First-principles data

With r2SCAN+U, we obtain for Na2NiMnO4 in P2/m an electron density of states mass of 2.6 m_e, an effective density of conduction states at 300 K of 1e+20 per cm³, a distance to the next conduction band of its spin of 0.96 eV, a distance to the conduction bottom of the other spin of 0.91 eV, a hole mass of 1.4 m_e and a hole density of states mass of 1.8 m_e.

With r²SCAN, we obtain for S6 Sc2 Tl3 U1 in C2/m an electron density of states mass of 1.4 m_e, an effective density of conduction states at 300 K of 4.2e+19 per cm³, a distance to the next conduction band of its spin of 0.10 eV, a hole mass of 14 m_e, a hole density of states mass of 12 m_e and an effective density of valence states at 300 K of 1.1e+21 per cm³.

With r2SCAN+U+rVV10, we obtain for Cl8 Li2 Mn1 Sn1 in P2/m an electron density of states mass of 0.94 m_e, an effective density of conduction states at 300 K of 2.3e+19 per cm³, a distance to the next conduction band of its spin of 0.57 eV, a hole mass of 16 m_e, a hole density of states mass of 14 m_e and an effective density of valence states at 300 K of 1.3e+21 per cm³.

With r²SCAN, we obtain for Ge7Si9 in Pm an electron density of states mass of 0.74 m_e, an effective density of conduction states at 300 K of 1.6e+19 per cm³, a distance to the next conduction band of 0.06 eV, a hole mass of 0.27 m_e, a hole density of states mass of 0.52 m_e and an effective density of valence states at 300 K of 9.5e+18 per cm³.

Calculations on double perovskite strontium copper tellurate with r²SCAN yield an electron density of states mass of 18 m_e, an effective density of conduction states at 300 K of 1.8e+21 per cm³, a distance to the next conduction band of its spin of 1.60 eV, a hole mass of 1.6 m_e, a hole density of states mass of 1.7 m_e and an effective density of valence states at 300 K of 5.5e+19 per cm³.

Calculations on I6 Rb1 Sc1 Sn1 in P312 with r2SCAN+rVV10 yield an electron density of states mass of 15 m_e, an effective density of conduction states at 300 K of 1.5e+21 per cm³, a distance to the next conduction band of 0.00 eV, a hole mass of 4.7 m_e, a hole density of states mass of 6.3 m_e and an effective density of valence states at 300 K of 3.9e+20 per cm³.

With r²SCAN, we obtain for Ag3 F9 Hf1 in Cc an electron density of states mass of 12 m_e, an effective density of conduction states at 300 K of 1.1e+21 per cm³, a distance to the next conduction band of its spin of 0.32 eV, a hole mass of 12 m_e, a hole density of states mass of 9.9 m_e and an effective density of valence states at 300 K of 7.8e+20 per cm³.

Calculations on Ge1 Li2 Se4 Zn1 in Pc with r²SCAN yield an electron density of states mass of 1.6 m_e, an effective density of conduction states at 300 K of 5.2e+19 per cm³, a distance to the next conduction band of 0.00 eV, a hole mass of 0.99 m_e, a hole density of states mass of 1.2 m_e and an effective density of valence states at 300 K of 3.3e+19 per cm³.

With r2SCAN+rVV10, we obtain for Cl6 Hg1 In1 U1 in P3̄1c an electron density of states mass of 15 m_e, an effective density of conduction states at 300 K of 1.5e+21 per cm³, a distance to the next conduction band of its spin of 0.00 eV, a hole mass of 4.8 m_e, a hole density of states mass of 4.1 m_e and an effective density of valence states at 300 K of 2.1e+20 per cm³.

With r2SCAN+U, we obtain for CoHPO₄·H₂O in R3̄ an electron density of states mass of 21 m_e, an effective density of conduction states at 300 K of 2.4e+21 per cm³, a distance to the next conduction band of its spin of 0.00 eV, a distance to the conduction bottom of the other spin of 0.06 eV, a hole mass of 13 m_e and a hole density of states mass of 9.5 m_e.

With r²SCAN, we obtain for K2NaDyF6 in I4/m an electron density of states mass of 0.56 m_e, an effective density of conduction states at 300 K of 1e+19 per cm³ and a distance to the next conduction band of 1.82 eV.

Calculations on Cd1 Hg2 Mg1 Se4 in I4̄2m with r2SCAN+rVV10 yield an electron density of states mass of 0.078 m_e, an effective density of conduction states at 300 K of 5.5e+17 per cm³, a distance to the next conduction band of 2.80 eV, a hole mass of 0.77 m_e, a hole density of states mass of 1.5 m_e and an effective density of valence states at 300 K of 4.7e+19 per cm³.

With r2SCAN+rVV10, we obtain for CsSnPS4 in Pnma an electron density of states mass of 2.3 m_e, an effective density of conduction states at 300 K of 8.9e+19 per cm³, a distance to the next conduction band of 0.00 eV, a hole mass of 1.2 m_e, a hole density of states mass of 3.9 m_e and an effective density of valence states at 300 K of 2e+20 per cm³.

Calculations on K2WBr2Cl4 in I4/m with r2SCAN+U+rVV10 yield an electron density of states mass of 3.1 m_e, an effective density of conduction states at 300 K of 1.4e+20 per cm³, a distance to the next conduction band of its spin of 1.00 eV, a hole mass of 12 m_e, a hole density of states mass of 12 m_e and an effective density of valence states at 300 K of 1e+21 per cm³.

Calculations on Li3OsH7 in Cm with r²SCAN yield an electron density of states mass of 3.7 m_e, an effective density of conduction states at 300 K of 1.8e+20 per cm³, a distance to the next conduction band of 0.93 eV, a hole mass of 6.4 m_e, a hole density of states mass of 13 m_e and an effective density of valence states at 300 K of 1.2e+21 per cm³.

With r2SCAN+U+rVV10, we obtain for Cl6 Cs2 Mg1 Ni1 in P3̄m1 an electron density of states mass of 12 m_e, an effective density of conduction states at 300 K of 1.1e+21 per cm³, a distance to the next conduction band of its spin of 0.00 eV, a hole mass of 3.3 m_e, a hole density of states mass of 4.9 m_e and an effective density of valence states at 300 K of 2.7e+20 per cm³.